At the DFT-r2SCAN level, rhombohedral Sc<sub>4</sub>Ir<sub>2</sub>Zn [No. 166] shows a zinc electric field gradient (V<sub>zz</sub>) of -0.35 ×10²¹ V/m², a η of the EFG at Zn of 0.00, a size of the Zn NMR quadrupolar coupling C<sub>Q</sub> of 1.03 MHz and a maximum zinc nuclear quadrupole resonance (NQR) frequency of 0.308 MHz. According to DFT-r2SCAN, monoclinic Ca<sub>2</sub>Ir<sub>3</sub>Si<sub>5</sub> [No. 15] has a 450 nm reflectance of 38 %, a 550 nm reflectance of 42 %, a 633 nm reflectance of 48 % and a 650 nm reflectance of 48 %.